β-NiC2O4, at 600 K by r2SCAN+U -> median heat-carrier speed in the least thermally conductive direction 2.6 km s⁻¹, median phonon scattering time for heat-carrying modes in the direction of poorest heat conduction 3.4 ps
triclinic NbSe2Cl2 (space group P-1, #2), at 300 K by r2SCAN+rVV10 -> median heat-carrier speed in the least thermally conductive direction 1.3 km s⁻¹, median phonon scattering time for heat-carrying modes in the direction of poorest heat conduction 46 ps
cubic Ge3Sb4O12 (space group I-43d, #220), at 600 K by r2SCAN meta-GGA -> median vg of heat-carrying phonons 2.3 km s⁻¹
monoclinic CuP2O6 (space group C2/c, #15), at 300 K by r2SCAN meta-GGA -> median vg of heat-carrying phonons 1.8 km s⁻¹
orthorhombic CuS2F (space group C2221, #20), at 300 K by r2SCAN+rVV10 -> median phonon group velocity (heat-carrying modes, κ_max direction) 2.1 km s⁻¹, median phonon lifetime (heat-carrying modes, κ_max direction) 2.2 ps
tetragonal La2MnCuAs2O2 (space group P-4m2, #115), at 600 K by r2SCAN meta-GGA -> median heat-carrier speed in the least thermally conductive direction 1.9 km s⁻¹, median phonon scattering time for heat-carrying modes in the direction of poorest heat conduction 19 ps
triclinic Cu3Nb2O8 (space group P-1, #2), at 600 K by r2SCAN meta-GGA -> median phonon group velocity (heat-carrying modes, κ_max direction) 2.1 km s⁻¹, median phonon lifetime (heat-carrying modes, κ_max direction) 1.7 ps
hexagonal LaMg2ZnP3 (space group P63/mmc, #194), at 300 K by r2SCAN meta-GGA -> median heat-carrier speed in the least thermally conductive direction 2.5 km s⁻¹, median phonon scattering time for heat-carrying modes in the direction of poorest heat conduction 95 ps